With r2SCAN, we obtain for Rb2SiAs2F12 (R-3) a calculated density of 3.14 g/cc, an energy relative to competing phases of 45 meV per atom and an E_coh per atom of 4.15 eV per atom. With PBEsol, we obtain for FeMn (Pm-3m, #221) (-3% [111] uniaxial strain) an average volume per atom of 10.5 Å3/atom. Calculations on AmCl3 (americium(III) chloride) (P6_3/m, #176) with r2SCAN yield a maximum magnetic moment on an individual atom of 5.84 μ_B, a saturation magnetic polarisation J_s of 0.69 T and a ferromagnetic stabilization energy relative to the lowest competing magnetic order of 2 meV per magnetic atom. Calculations on Be2CaP2 (P-3m1, #164) with LDA yield a formation enthalpy of -0.79 eV per atom. With spline MEAM (force field), we obtain for hcp titanium (-2.4% (0001) biaxial strain) a strain-induced change in total energy of 14.47 meV per atom and an average in-plane stress (tensile positive) of -5.790 GPa. Calculations on Al2GaP2As (I-4m2, #119) with PET-OMat-S+D3(BJ) (machine-learned potential) yield a softest optical mode frequency at q = 0 (negative if unstable) of 90.65 1/cm, an isotropic average of the lattice thermal conductivity tensor at room temperature of 41.86 W/mK, a lattice thermal conductivity perpendicular to the c axis at room temperature of 46.72 W/mK and an orientation-averaged phonon thermal conductivity at room temperature for isotopically pure material of 42.73 W/mK. With r2SCAN, we obtain for GaCu2Ho2Si (P3m1, #156) (remark: 4f moments left out) a magnetization M of 0.00 μ_B/atom. Calculations on Cr3CsO8 (C2/m, #12) with r2SCAN yield a magnetization M of 0.00 μ_B/atom. With r²SCAN+rVV10, we obtain for InAsTe2 (R-3m) a calculated band gap of 0.00 eV. With a calculation of effective masses (r²SCAN on HSE06's structure, without spin-orbit coupling), we obtain for BeCN2 (Cm, #8) an average hole effective mass of 1.00 m_e, an electron effective mass for density of states calculations of 3.93 m_e, a lightest principal electron mass of 0.63 m_e, an interband spacing to the next-higher band at the electron band edge of 4.19 eV, a hole density-of-states effective mass of 4.17 m_e and a smallest principal effective mass of holes of 0.41 m_e. With r²SCAN+rVV10, we obtain for AlBiO3 (Cm, #8) a frequency of the most intense infrared-active mode of 476 1/cm, an integrated molar absorption coefficient of the strongest IR line of 855 km/mol per formula unit, a total integrated infrared absorption intensity per unit volume of 85.42 km/mol per Å³, a strength of the most intense infrared absorption line normalised to the summed strength of all lines of 17 % and an ω_max(Γ) without LO-TO splitting of 689 1/cm. In experiments on SnCoNb (F-43m), the density is 8.54 g/cm³ (MgAgAs type, X-ray density). With PBE, we obtain for SnCoNb half-Heusler a calculated density of 8.46 g/cc, an energy relative to competing phases of -166 meV per atom and an E_coh per atom of 5.38 eV per atom. With PBEsol, we obtain for CsCl-type rhodium aluminide a polycrystalline longitudinal sound velocity of 6.500 km/s, an aggregate shear-wave velocity V_S of 3.495 km/s and a Debye temperature from elastic constants of 492.5 K. With r²SCAN+U, we obtain for Cr2CoLi3O6 (C2/m, #12) a calculated density of 4.56 g/cc and an energy relative to competing phases of 6 meV per atom. Calculations on PdAgNa5F8 (Immm, #71) with r2SCAN yield a calculated density of 4.02 g/cc, an energy relative to competing phases of 51 meV per atom and an E_coh per atom of 3.67 eV per atom. With r²SCAN, we obtain for as-grown Ge:B (B concentration 10^20.12 cm⁻³, growth at 600 °C) a log10 of the hole concentration in cm⁻³ of 20.12 and a dopant chemical potential relative to saturation of 0.611 eV.